Calculated properties

r2SCAN+rVV10 gives orthorhombic Cr2SnSe5 (space group Cmc2_1) a ΔEf of -0.68 eV atom⁻¹.
r2SCAN+rVV10 gives monoclinic Ba3Sr2CaTe6 (space group C2/m) (at 600 K) a phonon thermal conductivity of 2.3 W/(m K), a lattice contribution to thermal conductivity in the isotopically pure limit of 2.3 W/(m K), a lattice contribution to the thermal conductivity with 100 nm grains of 1.8 W/(m K), a lattice heat diffusivity of 2.2 mm²/s, a constant-volume volumetric heat capacity ρc_v of 1.05 MJ/(m³ K) and a specific-heat-weighted anharmonic phonon linewidth in percent of frequency of 3.1.
r2SCAN gives YSc2Se3 (space group Immm) a DOS(EF) of 0.55 per eV per atom.
r2SCAN predicts that alpha-In(IO3)3 has an average partial charge on indium by Bader partitioning of 2.07 e, an average partial charge on iodine by Bader partitioning of 2.71 e and an average partial charge on oxygen by Bader partitioning of -1.13 e.
r2SCAN predicts that tetragonal CaRuSn (space group P4/nmm) has a distance between the nearest ruthenium and tin atoms of 2.66 Å and a distance between the nearest calcium and ruthenium atoms of 3.06 Å.
vdW-DF-cx predicts that orthorhombic Ta3Pd (space group Cmmm) has a theoretical bandgap energy of 0.00 eV.
r2SCAN predicts that tetragonal Ag2AlSn (space group P4/mmm) has an ε1 at 633 nm of -25 and an imaginary part of the dielectric function at 633 nm of 26.
HSE06 gives rhombohedral Ti3NbC2N2 (space group R3m) (-4.5% uniaxial strain along [11-20]) an atomic volume of 9.7 Å^3/atom.
r2SCAN gives cubic Bi2Ge2O7 (211) (space group Fd-3m) an E_vac − E_VBM of 5.89 eV.
HSE06 gives tetragonal TiTaBO6 (space group P-42_1m) a theoretical bandgap energy of 3.45 eV.
HSE06 gives monoclinic Y2Br5 (space group P2_1/m) a size of the largest magnetic moment inside any yttrium atomic sphere of 0.18 Bohr magnetons.
r2SCAN predicts that tetragonal HoNiSb2 (space group P4/nmm) has a Ho 5d partial density of states at the Fermi level per eV per Ho atom of 0.49, a Ni 3d partial density of states at the Fermi level per eV per Ni atom of 0.76, a Sb 5s partial density of states at the Fermi level per eV per Sb atom of 0.031 and a Sb 5p partial density of states at the Fermi level per eV per Sb atom of 0.37.
r2SCAN predicts that SrZnGaGe2 (space group I-4m2) has an unscreened Drude plasma energy of 4.90 eV, a lowest unscreened intraband plasma energy over electric-field directions of 2.82 eV, a lowest bulk plasmon energy of 13.55 eV, an opaque-surface solar absorptance α_sol of 40 %, a daylight transmission at 10 nm thickness of 14 % and a spectral extent of optical hyperbolicity of 0.00 eV.
r2SCAN gives tetragonal TmRh2Si2 (space group I4/mmm) an elastic modulus c11 of 278 GPa, an elastic modulus c12 of 140 GPa, an elastic modulus c13 of 105 GPa, an elastic modulus c33 of 293 GPa, an elastic modulus c44 of 93.1 GPa and an elastic modulus c66 of 135 GPa.
PBEsol predicts that orthorhombic Fr2Sb2As (space group Fmmm) has an atomic volume of 46.3 Å^3/atom.
r2SCAN+U predicts that hematophanite-type Pb4Fe3O8Br (remark: has imaginary modes; without LO-TO splitting) has a highest-frequency Γ mode without LO–TO splitting of 691 1/cm.